Simulation summary

- LaAuS₂O in P2₁, monoclinic: GGA-PBEsol cell volume V 224.5 Å³, number of atoms in the cell 10, volume per atom 22.45 Å³
- CuNi₃Al₆ in Amm2, orthorhombic: OFR2 unit cell volume (20 atoms) 252.7 Å³, volume per atom 12.64 Å³
- ZnSc2GeN4 in I-42m: PET-OMat-S (machine-learned potential) volume of the conventional unit cell (16 atoms) 212.2 Å³
- K₂NaAu₄ in R3̄m, rhombohedral: r²SCAN+rVV10 cell volume (hexagonal axes, Z = 3) 655.6 Å³
- Co2HfGa in P4/mmm: HSE12 unit cell volume (4 atoms) 53.30 Å³
- SrLaMg4 in F-43m: r²SCAN conventional cell volume (24 atoms) 713.5 Å³, volume per atom 29.73 Å³
- CaAs₃ in C2/m, monoclinic: PET-OMAD-S (machine-learned potential) volume of the conventional unit cell (Z = 4) 355.9 Å³, volume per atom 22.24 Å³
- TiCo in Pm3̄m, cubic: r²SCAN unit-cell volume 26.65 Å³, number of formula units Z 1, volume per atom 13.33 Å³